DFT results

BaPd3S4 (Pm-3n) by r2SCAN+rVV10 -> total spin moment 0.00 μB per formula unit
BBi (C2/m) by r2SCAN+rVV10 (remark: the magnetic order is undecided) -> total spin moment 0.0 μB per formula unit
SiPN<sub>3</sub> (C2/m) by DFT (r2SCAN) -> total spin moment 0.00 μB per formula unit
Ba<sub>7</sub>HoAl<sub>16</sub>O<sub>32</sub> (P1) by r2SCAN0 (remark: 4f moments left out; the magnetic order is undecided) -> total spin moment 1.00 μB per formula unit